According to r²SCAN+rVV10 with HSE06 band edges, cubic HfN(100) on cubic GaAs(110) (remark: this method failed a lab check: a barrier's change between two metals on one substrate) has an n-type Schottky barrier of 1.21 eV and a p-type Schottky barrier of 0.0975 eV.

According to r²SCAN with hybrid band edges, amorphous BScO3 on GaN (remark: a learned potential made the glass; this method failed a lab check: barrier for electrons) has an electron injection barrier of 3.042 eV.

According to r²SCAN with HSE06 band edges, a Rh$_2$Sn/GaN(10$\bar{1}$0) Schottky contact (remark: this method failed its lab check) has an n-type Schottky barrier of 1.60 eV and a p-type Schottky barrier of 1.56 eV.

According to r²SCAN+rVV10 with HSE06 band edges, monolayer SnSe on TaN(110) (remark: the sheet didn't stay whole; this method failed a lab check: a barrier's change between two contacts, against spectra) has an n-type Schottky barrier of 0.724 eV and a p-type Schottky barrier of 0.821 eV.

According to r²SCAN+rVV10 with HSE06 band edges, hexagonal TaS$_2$(0001) on cubic VFeSb(110) (remark: this method failed a lab check: a barrier's change between two metals on one substrate) has an n-type Schottky barrier of 0.698 eV and a p-type Schottky barrier of 0.746 eV.

According to r²SCAN with HSE06 band edges, a LaPb$_3$/CdTe(110) Schottky contact (remark: this method failed its lab check) has an n-type Schottky barrier of -0.43 eV and a p-type Schottky barrier of 1.67 eV.

At the r²SCAN+rVV10 with HSE06 band edges level, P6/mmm FeSn(0001) on F-43m InSb(111)A (remark: this method failed a lab check: a barrier's change between two metals on one substrate) shows an n-type Schottky barrier of -0.14 eV and a p-type Schottky barrier of 0.23 eV.

At the r²SCAN+rVV10 with HSE06 band edges level, Pd(001) on top of Sc$_2$O$_3$(110) shows an n-type Schottky barrier of 3.01 eV.

At the r²SCAN+rVV10 with HSE06 band edges level, hexagonal Ta$_2$AlC(0001) on rhombohedral RbHoSe$_2$(0001) (remark: this method failed a lab check: a barrier's change between two metals on one substrate; 4f levels left out) shows an n-type Schottky barrier of 2.53 eV and a p-type Schottky barrier of 0.0386 eV.

According to r²SCAN+rVV10 with HSE06 band edges, hexagonal Pt$_2$B(0001) on orthorhombic BaSiN$_2$(010) (remark: this method failed a lab check: a barrier's change between two metals on one substrate) has an n-type Schottky barrier of 3.72 eV and a p-type Schottky barrier of 0.415 eV.

At the r²SCAN+rVV10 with HSE06 band edges level, MgCu2-type ZrW$_2$(110) on rhombohedral GeTe(11$\bar{2}$0) (remark: this method failed a lab check: a barrier's change between two metals on one substrate) shows an n-type Schottky barrier of 0.51 eV.

At the r²SCAN with HSE06 band edges level, an Ag/AlP(001) Schottky contact (remark: this method failed a lab check: a barrier's change between two contacts on one III–V crystal; this method failed a lab check: a barrier's change between two nitrides or other such compounds on Si or Ge) shows an n-type Schottky barrier of 0.89 eV and a p-type Schottky barrier of 1.37 eV.

According to r²SCAN+rVV10 with HSE06 band edges, cubic LaMg$_2$(100) on hexagonal SrCuAs(10$\bar{1}$0) (remark: this method failed a lab check: a barrier's change between two metals on one substrate) has an n-type Schottky barrier of 0.47 eV and a p-type Schottky barrier of 0.05 eV.

At the r²SCAN+rVV10 with HSE06 band edges level, orthorhombic Ta$_5$B$_6$(111) on hexagonal SrAgP(10$\bar{1}$0) (remark: this method failed a lab check: a barrier's change between two metals on one substrate) shows an n-type Schottky barrier of 0.863 eV and a p-type Schottky barrier of 0.0798 eV.

According to r²SCAN+rVV10 with HSE06 band edges, Ag(111) on Sr-ended SrHfO3(010) (orthorhombic perovskite structure) has an n-type Schottky barrier of 3.13 eV.

According to r²SCAN+rVV10 with HSE06 band edges, C49 ZrSi$_2$(021) on hexagonal Li$_3$P(0001) (remark: this method failed a lab check: a barrier's change between two metals on one substrate) has an n-type Schottky barrier of 0.332 eV and a p-type Schottky barrier of 0.953 eV.

At the r²SCAN with HSE06 band edges level, Au2Pb on O-terminated diamond(001) (remark: this method failed its lab check) shows an n-type Schottky barrier of 1.57 eV and a p-type Schottky barrier of 3.73 eV.

At the r²SCAN with HSE06 band edges level, ReSi on Si(111), with segregated Se (remark: this method failed its lab check) shows an n-type Schottky barrier of 0.19 eV and a p-type Schottky barrier of 0.93 eV.

According to r²SCAN+rVV10 with HSE06 band edges, Pnma Cr3C(010) on P63/mmc MoTe2(0001) (remark: this method failed a lab check: a barrier's change between two metals on one substrate) has an n-type Schottky barrier of 0.58 eV and a p-type Schottky barrier of 0.63 eV.

According to r²SCAN+rVV10 with HSE06 band edges, B2 TmTl(100) on cubic SrO(100) (remark: this method failed a lab check: a barrier's change between two metals on one substrate; 4f levels left out) has an n-type Schottky barrier of -0.212 eV and a p-type Schottky barrier of 4.99 eV.

At the r²SCAN+rVV10 with HSE06 band edges level, tetragonal Pt$_3$Ge(112) on cubic AlAs(110) (remark: this method failed a lab check: a barrier's change between two metals on one substrate) shows an n-type Schottky barrier of 0.779 eV and a p-type Schottky barrier of 1.20 eV.

According to r²SCAN+rVV10 with HSE06 band edges, Fm-3m Co(110) on Cmcm La3TaO7(110) (remark: this method failed a lab check: a barrier's change between two metals on one substrate) has an n-type Schottky barrier of 1.49 eV and a p-type Schottky barrier of 3.44 eV.

At the r²SCAN with HSE06 band edges level, a Tb/Ga$_2$AsP(001) Schottky contact (remark: this method failed a lab check: a barrier's change between two contacts on one III–V crystal; this method failed a lab check: a barrier's change between two nitrides or other such compounds on Si or Ge; 4f levels left out) shows an n-type Schottky barrier of 0.564 eV and a p-type Schottky barrier of 1.24 eV.

According to r²SCAN+rVV10 with HSE06 band edges, 3C-Ag(111) on cubic LaAlO$_3$(110) (remark: this method failed a lab check: a barrier's change between two metals on one substrate) has an n-type Schottky barrier of 1.23 eV and a p-type Schottky barrier of 3.64 eV.